Computed values

crystal	space group	functional	result
Mg₂Zn₂SeTe₃	#6	PBE+D3(BJ)	volume of the unit cell (8 atoms) 231.0 Å³
V2FeAu	P4/mmm	PET-OMat-S (machine-learned potential)	conventional cell volume (Z = 1) 56.04 Å³; volume per atom 14.01 Å³
francium silver copper telluride FrAg₂CuTe₂	#12	DFT-PBEsol	cell volume V (Z = 2) 440.9 Å³
lithium metaborate (LiBO₂)	#14	DFT-r2SCAN	unit cell volume 146.2 Å³; number of formula units Z 4
intermetallic InSn₂	#4	MACE-MPA-0 (machine-learned potential)	volume of the conventional unit cell (Z = 4) 337.7 Å³
intermetallic TaPdAl	#107	PET-OMat-S (machine-learned potential)	unit cell volume 94.40 Å³; number of atoms in the cell 6
intermetallic Fe₂PtNi	#65	SevenNet-0 (machine-learned potential)	cell volume V (Z = 2) 100.6 Å³
Ti2Si	P4/nmm	DFT-r2SCAN	unit cell volume (6 atoms) 93.98 Å³
RbMgPS₄	#82	r2SCAN+rVV10	conventional cell volume 361.5 Å³; number of formula units Z 2
intermetallic YZn₂Ga	#38	DFT-r2SCAN	cell volume 291.0 Å³; number of formula units Z 4
indium gallium aluminum antimonide In₃Ga₂AlSb₆	#8	DFT-r2SCAN	unit cell volume (Z = 2) 769.6 Å³
intermetallic BaCaAu₂Ag₂	#164	MS-B86bl	unit cell volume (6 atoms) 156.6 Å³
Pt₃S₂Se₄	#8	DFT (LDA)	unit-cell volume (Z = 2) 329.0 Å³
Cd₂GeAs₄	#62	DFT-r2SCAN	unit cell volume (Z = 4) 693.6 Å³
L12 Sc₃In	-	DFT-r2SCAN	unit-cell volume 92.64 Å³; number of formula units Z 1
rhenium(VII) oxide (Re₂O₇)	#19	rev-vdW-DF2	conventional cell volume (Z = 8) 1052 Å³; volume per atom 14.61 Å³